{"formula": "EuRa2SbO6", "sg": "No. 225", "xc": "r2SCAN", "formation enthalpy [eV atom⁻¹]": -2.7}
{"formula": "PbAg2BaCl6", "sg": "No. 146", "xc": "r²SCAN+rVV10 shifted to the HSE06 gap", "ordinary refractive index at 589 nm": 1.97, "refractive index for 589 nm light polarised parallel to the c-axis": 1.91}
{"formula": "CaPtGe2", "sg": "Cmcm", "xc": "r2SCAN", "maximum ρλ over the transport axes [×10⁻¹⁶ Ω m²]": 29.9}
{"formula": "TaNi2Na3O6", "sg": "No. 12", "xc": "r²SCAN+U+rVV10", "atomic volume [Å3/atom]": 11}
{"formula": "Cu(IO3)2 (copper iodate)", "sg": "No. 11", "xc": "HSE06", "calculated single-layer band gap [eV]": 3.63}
{"formula": "ScNaGe2O6 pyroxene", "case": "hole carriers", "xc": "HSE06 + spin-orbit coupling", "S (300 K, doping 1e+18 cm⁻³) [uV/K]": 671, "S (300 K, doping 1e+19 cm⁻³) [uV/K]": 473, "S (300 K, doping 1e+20 cm⁻³) [uV/K]": 282, "S (300 K, doping 1e+21 cm⁻³) [uV/K]": 128}
{"formula": "Ga5IrZr", "sg": "No. 123", "xc": "HSE06", "min. optical phonon freq. at Γ (imag. as negative) [cm^-1]": 89.32}
{"formula": "(111) MgBa2H6 surface", "sg": "No. 225", "case": "thickness t = 13.8 Å", "xc": "TASK", "surface IP [eV]": 4.0}
{"formula": "AsH", "sg": "Ama2", "xc": "r²SCAN+D3(BJ)", "remark": "without LO-TO splitting", "ω_max(Γ) [cm^-1]": 2171}
{"formula": "C11H11Br2NO5", "sg": "No. 2", "xc": "r²SCAN+rVV10 shifted to the HSE06 gap", "direct absorption edge (α = 1 μm⁻¹) [eV]": 3.12, "calculated energy difference ΔE (absorption onset minus band gap) [eV]": 0.10, "direct absorption edge (α = 10 μm⁻¹) [eV]": 3.84, "coefficient of direct absorption for 589 nm light [per μm]": 0.00, "ideal PCE at 0.5 μm absorber thickness (direct transitions only) [%]": 2.0}
{"formula": "wurtzite aluminum nitride", "sg": "No. 186", "case": "pair made of a Sc-for-Al substitution and a S-for-N substitution", "xc": "PBE0", "pairing energy (S_N^{1+} + Sc_Al^{0} ⇌ (S_N–Sc_Al)^{1+}, energy released on pairing) [eV]": 0.02, "pairing energy (S_N^{0} + Sc_Al^{0} ⇌ (S_N–Sc_Al)^{0}, energy released on pairing) [eV]": 0.43}
{"formula": "PbO2 (lead(IV) oxide)", "sg": "No. 141", "case": "at 300 kelvin", "xc": "r2SCAN", "lattice thermal conductivity along the a axis within a single 100 nm grain [W/(m·K)]": 4.7, "intragranular κ_lat along the b axis (grain size 100 nm) [W/(m·K)]": 4.7, "intragrain lattice thermal conductivity along c for a grain size of 100 nm [W/(m·K)]": 2.2}
{"formula": "V3Mo5", "sg": "Im-3m", "xc": "HSE06", "calculated VBM–CBM gap [eV]": 0.0}
{"formula": "zinc sulfide (110) [F-43m] on alumina(100) [C2/m], fit 2", "xc": "r²SCAN+rVV10", "work of separation [J/m2]": 0.325, "shortest nearest-neighbor distance across the interface [Å]": 2.25, "dipole-induced potential shift at the interface [eV]": 0.126}
{"formula": "C6H15NO4", "sg": "No. 147", "xc": "r²SCAN + spin-orbit coupling", "spin splitting of the valence band [meV]": 0.00, "k-linear spin-splitting coefficient of the valence band [eV Å]": 0.00, "energy separation of the spin-split conduction bands [meV]": 0.00, "k-linear conduction-band spin-splitting coefficient [eV Å]": 0.00}
{"formula": "InAlP2", "sg": "P-4m2", "case": "+1.5% biaxial strain in the (110) plane", "xc": "SevenNet-l3i5 (machine-learned potential)", "atomic volume [Å3/atom]": 24}
{"formula": "PtCoTi", "sg": "No. 129", "xc": "the RPA on formation and cohesion (on r²SCAN's orbitals)", "remark": "from hcp Ti and ferromagnetic hcp Co", "formation energy E_f at the RPA level [eV atom⁻¹]": -0.46}
{"formula": "AlPt2", "sg": "No. 139", "xc": "EAM (force field)", "remark": "doubtful: it relaxed to a cell whose proportions differ from the given one's by over 8%", "bulk modulus K [GPa]": 197}
{"formula": "Mg2AsPO7", "sg": "Cm", "case": "electrons", "xc": "r²SCAN + spin-orbit coupling", "S (300 K, doping 1e+18 cm⁻³) [uV/K]": -407, "S (300 K, doping 1e+19 cm⁻³) [uV/K]": -216, "S (300 K, doping 1e+20 cm⁻³) [uV/K]": -70}
{"formula": "AlAg11Ca", "sg": "No. 12", "xc": "r2SCAN", "bandwidth of hyperbolic dispersion [eV]": 0.00, "mean imaginary dielectric constant ε₂ due to interband transitions at wavelengths of 800 to 2500 nm": 47}
{"formula": "La21V8C12Bi7", "sg": "No. 225", "xc": "r2SCAN", "atomic volume [Å3/atom]": 25}
{"formula": "IrScBa2O6", "sg": "No. 225", "xc": "r2SCAN", "absolute value of the spin moment μS at the Ir site (SOC included) [Bohr magnetons]": 0.71, "total ms (with SOC) [μB per formula unit]": 1.72}
{"formula": "Ge2Ga2Te5", "sg": "No. 164", "case": "(0001) in-plane biaxial strain of +1%", "xc": "MN12-SX", "calculated VBM–CBM gap [eV]": 0.0}
{"formula": "SnNbHf", "sg": "No. 107", "xc": "r2SCAN", "e-ph resistivity at room temperature (I ∥ ab) [micro-ohm cm]": 77.01, "c-axis electron-phonon resistivity at room temperature [micro-ohm cm]": 50.77, "electron-phonon coupling constant λ": 0.620, "electron mean free path λ (300 K) [nm]": 2.570}
{"formula": "melt-quenched amorphous La0.1818Hf0.1818O0.6364", "case": "Si-for-Hf substitution, mean across sites", "xc": "HSE06", "remark": "this method missed its lab check; a learned potential made the glass; only 3 of 6 sites gave a value", "vertical transition level (+1 → 0) relative to the valence band maximum [eV]": 2.75, "vertical transition level (+1 → 0), depth below the conduction band minimum [eV]": 2.58}
{"formula": "SrBa2Cl6", "sg": "No. 189", "xc": "LDA", "min. optical phonon freq. at Γ (imag. as negative) [cm^-1]": 66.33}
{"formula": "Cs2Te3", "sg": "No. 36", "xc": "r²SCAN + spin-orbit coupling", "r²SCAN energy gap with spin-orbit interaction [eV]": 0.74}
{"formula": "Cu2MoS4 (copper(I) tetrathiomolybdate)", "sg": "No. 111", "case": "F-for-S substitution, growth conditions giving the lowest defect formation energy", "xc": "r²SCAN+rVV10 with HSE06 band edges", "E_form at the VBM (q = +1) [eV]": 0.54, "E_form at the VBM (q = 0) [eV]": 1.51, "E_form at the VBM (q = -1) [eV]": 3.52}
{"formula": "BiNa2Rb", "sg": "No. 59", "xc": "r²SCAN+rVV10", "energy above the hull (EAH) [meV per atom]": 15, "atomization energy per atom [eV atom⁻¹]": 1.90, "calculated density [g/cc]": 3.80, "E_form (SOC) [eV atom⁻¹]": -0.482}
{"formula": "germanium monosulfide (100) [Pnma] on tin disulfide (0001) [P-3m1]", "xc": "r²SCAN+rVV10", "work of separation [J/m2]": 0.31, "shortest nearest-neighbor distance across the interface [Å]": 3.24, "dipole-induced potential shift at the interface [eV]": -0.29}
{"formula": "Co5Rh6Ge", "sg": "P-3m1", "case": "(10-10) surface", "xc": "r2SCAN", "work function φ [eV]": 4.7}
{"formula": "Sn6V6Er", "sg": "No. 191", "xc": "r2SCAN", "formation enthalpy [eV atom⁻¹]": -0.3}